Computed values

Ti₂N₂O [Cmc2₁, No. 36] was studied in MACE-MPA-0 (machine-learned potential), where its cell volume (20 atoms) equals 337.1 Å³.
LiInSi₂O₆ [C2/c, No. 15] was studied in DFT-HSE06, where its cell volume equals 452.8 Å³ and its number of atoms in the cell equals 40.
Within vdW-DF-cx, RuCoAl₂ [P4/mmm, No. 123] is found to have a cell volume of 50.23 Å³, a number of atoms in the cell of 4 and a volume per atom of 12.56 Å³.
Within HISS, BaPbSr₂Hf₂S₈ [Amm2, No. 38] is found to have a cell volume of 730.5 Å³, a number of atoms in the cell of 28 and a volume per atom of 26.09 Å³.
Within MACE-MPA-0 (machine-learned potential), Si₂TiO₆ [I4/mmm, No. 139] is found to have a cell volume (Z = 2) of 147.4 Å³.
Within r2SCAN+rVV10, Hf₂TaS₅Te [P3m1, No. 156] is found to have a cell volume of 202.6 Å³ and a number of formula units Z of 1.
Within DFT-r2SCAN, Ge₂Si₇C [Imm2, No. 44] is found to have a cell volume of 369.5 Å³, a number of formula units Z of 2 and a volume per atom of 18.47 Å³.
Within DFT-PBEsol, LiRh2Pb [Fm-3m] is found to have a cell volume (Z = 4) of 242.2 Å³.
Within PET-OMat-S (machine-learned potential), Hg5S3Se2 [R3m] is found to have a cell volume (hexagonal axes, 30 atoms) of 854.8 Å³ and a volume per atom of 28.49 Å³.
Within DFT-PBE, HfRe₂ [Fd3̄m, No. 227] is found to have a cell volume of 416.6 Å³, a number of atoms in the cell of 24 and a volume per atom of 17.36 Å³.
NaCdIrH6 [F-43m] was studied in MACE-MPA-0 (machine-learned potential), where its cell volume (36 atoms) equals 343.3 Å³.
Within MACE-MPA-0 (machine-learned potential), Co₂NiPtGe₂Si₂ [Pmm2, No. 25] (remark: doubtful) is found to have a cell volume (Z = 1) of 104.6 Å³.
Within DFT-HSE06, Ag₆SbAsO₈ [P23, No. 195] is found to have a cell volume of 245.8 Å³ and a number of formula units Z of 1.
Within r2SCAN+U+rVV10, spiroffite-type Co₂Te₃O₈ is found to have a cell volume of 746.7 Å³, a number of atoms in the cell of 52 and a volume per atom of 14.36 Å³.
Within DFT-PBE, VNb₂CN₂ [Immm, No. 71] (remark: doubtful) is found to have a cell volume of 124.1 Å³ and a number of formula units Z of 2.
Within DFT-HSE06, PdPtGe2 [Pmn21] is found to have a cell volume (8 atoms) of 129.2 Å³.
SbO(PO₄) [C2/c, No. 15] was studied in DFT-PBE, where its cell volume equals 362.6 Å³ and its number of formula units Z equals 4.
Pd₆PtZn₂Tl [Cmmm, No. 65] was studied in DFT-r2SCAN, where its cell volume equals 306.8 Å³, its number of formula units Z equals 2 and its volume per atom equals 15.34 Å³.
HfNbO₄ [R3̄m, No. 166] was studied in DFT-PBE, where its cell volume (hexagonal axes) equals 193.7 Å³ and its number of formula units Z equals 3.
Within DFT-r2SCAN, TlAs₄F₁₃ [I4̄, No. 82] is found to have a cell volume (36 atoms) of 581.0 Å³ and a volume per atom of 16.14 Å³.
Within DFT-PBEsol, HgZnCd₂SSe₃ [Cm, No. 8] is found to have a cell volume of 413.4 Å³ and a number of atoms in the cell of 16.
Within DFT-r2SCAN, antifluorite Rb2S [Fm-3m] is found to have a cell volume of 466.6 Å³ and a number of atoms in the cell of 12.
Within SevenNet-0+D3(BJ) (machine-learned potential), Sc₂AlInO₆ [P2₁/c, No. 14] is found to have a cell volume (20 atoms) of 213.2 Å³ and a volume per atom of 10.66 Å³.
Within SevenNet-0 (machine-learned potential), Ge₂N₂O [Cmc2₁, No. 36] is found to have a cell volume (Z = 4) of 286.1 Å³.
Lu₃O₄Cl [P4/mmm, No. 123] was studied in DFT-r2SCAN, where its cell volume (Z = 1) equals 127.8 Å³.
Within DFT-r2SCAN, TlHf₂TiS₆ [P6̄2m, No. 189] is found to have a cell volume (20 atoms) of 486.6 Å³ and a volume per atom of 24.33 Å³.
Within DFT-PBEsol, LaRhC2 [Amm2] (remark: doubtful: it relaxed to a cell whose proportions differ from the given one's by over 8%) is found to have a cell volume (Z = 2) of 116.7 Å³ and a volume per atom of 14.59 Å³.
GeSi5 [P2/m] was studied in Tersoff (force field), where its cell volume (12 atoms) equals 245.2 Å³ and its volume per atom equals 20.44 Å³.
Within PBE+D3(BJ), In2AlP3 [I-4m2] is found to have a cell volume of 285.6 Å³, a number of atoms in the cell of 12 and a volume per atom of 23.80 Å³.
Within r2SCAN+rVV10, Ta2VMnCo2 [C2/m] (remark: doubtful) is found to have a cell volume (Z = 2) of 159.2 Å³.
Within r2SCAN+rVV10, Ta5Cr [Cmmm] is found to have a cell volume of 202.1 Å³, a number of atoms in the cell of 12 and a volume per atom of 16.84 Å³.
orthorhombic FeSi₂ was studied in r2SCAN+D4, where its cell volume equals 580.8 Å³ and its number of atoms in the cell equals 48.